barium calcium magnesium bromide BaCaMgBr₆ in P-31c
functional: r²SCAN+rVV10
first-neighbor distance r(Mg–Br): 2.68 angstrom
first-neighbor distance r(Ca–Br): 2.87 angstrom
first-neighbor distance r(Ba–Br): 3.21 angstrom

ordered MoGe₀.₅Si₁.₅ in P4mm, point defect Ga_Ge, 1/4 substitution
functional: r2SCAN
density of states N(E) averaged over approximately EF ± 0.4 eV: 0.210 states/eV per atom

Si₂N₂O in Cmc2₁, point defect Al_Si
functional: HSE06
remark: shallow levels aren't counted
q_max (most positive stable charge): 1 e
lowest stable net charge: -1 e

silver gold fluoride Ag₄AuF₅ in Immm
functional: r2SCAN
E_f: -1.0 eV per atom

LiGe₃SbTe₅ in R3m
functional: r²SCAN's bands fitted to HSE06's (with spin-orbit coupling)
HSE06 band gap of the underlying bands, including spin–orbit coupling: 0.42 eV

K₅AgBi₂ intermetallic in R-3m
functional: r²SCAN+rVV10
cv at 298 K: 0.272 J/(g K)

barium thulium iron oxide BaTmFe₄O₇ in P2₁
functional: r²SCAN+U
remark: 4f levels left out
formation energy relative to the convex hull: 36 meV atom⁻¹
density ρ: 5.99 g/cc
net magnetisation without the 4f contribution: 1 μB per formula unit

Ba3Lu4O9 in R32, +3.6% shear strain between [11-20] and [1-100]
functional: PBEsol
lowest zone-centre optic mode frequency (negative when imaginary): 17.14 cm⁻¹
mean high-frequency relative permittivity: 4.424
mean long-wavelength refractive index: 2.103

CrNi₂Ir₂ intermetallic in Immm
functional: r2SCAN
product of resistivity and electron mean free path along the least favourable axis: 10.8 ×10⁻¹⁶ Ω m²

BaPbTeSe in P4/mmm
functional: HSE06
calculated minimum direct energy gap: 1.52 eV
calculated energy gap including spin-orbit interaction: 0.39 eV
calculated min. direct gap (incl. SOC): 0.50 eV

Y₃AsO₇ in Cmcm, NM calculation
functional: r2SCAN
E_f: -3.2 eV per atom

α-Bi₂O₂(SeO₃)
functional: r²SCAN0
calculated band gap: 5.3 eV

ordered Mg₀.₈Cd₀.₂S in I-4m2, point defect N_S, 4f site at (0, 0.5, 0.65)
functional: r²SCAN with HSE06 band edges
remark: further charges may be stable
trap level Et − Ev (+2/+3): 0.12 eV
trap depth Ec − Et (+2/+3): 3.62 eV
trap level Et − Ev (0/+2): 0.51 eV
trap depth Ec − Et (0/+2): 3.23 eV
trap level Et − Ev (-1/0): 1.07 eV
trap depth Ec − Et (-1/0): 2.66 eV

Rh3Bi2S2 in C2/m, electrons
functional: r²SCAN + SOC
remark: The undoped crystal's own electrons and holes change the coefficient by 10 μV/K or more up to 10²¹ per cm³ at 300 K, up to 10²¹ at 600 K and up to 10²¹ at 900 K, and the second set's often at heavier doping and lower temperature too. Those values, of which some even have their sign reversed, hang on the overlap, and on giving electrons and holes the same relaxation time. r2SCAN can close a real gap
Seebeck coefficient at 900 K and a carrier concentration of 1e+18 cm⁻³: 1 μV/K
Seebeck coefficient at 900 K and a carrier concentration of 1e+19 cm⁻³: 1 μV/K
Seebeck coefficient at 900 K and a carrier concentration of 1e+20 cm⁻³: 1 μV/K
Seebeck coefficient at 900 K and a carrier concentration of 1e+21 cm⁻³: 3 μV/K

amorphous TiNbBiSiOx (Ti:Nb:Bi:Si = 58:23:14:5)
functional: r2SCAN
remark: a learned potential made the glass
εs: 28.233

LaZnIn₅ intermetallic in P4/mmm, (001) facet, terminated by 2 In over Zn
functional: r2SCAN
work function φ: 4.3 eV